{"compound": "AgCuY₂", "space_group": "Amm2", "method": "r²SCAN", "wavelength (dip in reflectance) [nm]": 400, "reflectance (dip in reflectance) [%]": 35}
{"compound": "LiAgO", "space_group": "I4/mmm", "method": "r²SCAN", "bulk modulus [GPa]": 73}
{"compound": "CsNbB2O6", "space_group": "Pmn21", "method": "r²SCAN", "largest Pockels coefficient [pm/V]": 2.25, "largest n3r [pm/V]": 13.8, "largest n3r over the permittivity along the field [pm/V]": 1.31}
{"compound": "FeCrP₂O₈", "space_group": "R3", "method": "r²SCAN+U", "other spins edge below the valence band top [eV]": 0.61, "other spins edge above the conduction band bottom [eV]": 0.07}
{"compound": "Ag8GeS6", "space_group": "Pna21", "method": "MS2", "remark": "it relaxed far from the starting structure", "formation energy [eV/atom]": -0.10, "experiment": "formation enthalpy = -310 kJ/mol, or -0.214 eV/atom (298 K, EMF)"}
{"compound": "Sn₂PdLa₈", "space_group": "C2/m", "method": "r²SCAN", "permittivity at 633 nm (ε1)": -3.7, "permittivity at 633 nm (ε2)": 19}
{"compound": "NbAu₃Se₂Te₂", "space_group": "Cmm2", "method": "rSCAN", "remark": "doubtful: it includes the strain energy of another functional's geometry", "formation energy [eV/atom]": -0.36}
{"compound": "anti-CdI2-type tantalum hemicarbide", "system": "holes", "method": "r²SCAN with spin–orbit coupling", "remark": "The undoped crystal's own electrons and holes change the coefficient by 10 μV/K or more up to 10²¹ per cm³ at 300 K, up to 10²¹ at 600 K and up to 10²¹ at 900 K, and the second set's often at heavier doping and lower temperature too. Those values, of which some even have their sign reversed, hang on the overlap, and on giving electrons and holes the same relaxation time. r2SCAN can close a real gap. HSE06 gives these bands no gap", "Seebeck coefficient at 600 K (doping 1e+18 per cm³) [μV/K]": -51, "Seebeck coefficient at 600 K (doping 1e+19 per cm³) [μV/K]": -51, "Seebeck coefficient at 600 K (doping 1e+20 per cm³) [μV/K]": -51, "Seebeck coefficient at 600 K (doping 1e+21 per cm³) [μV/K]": -51}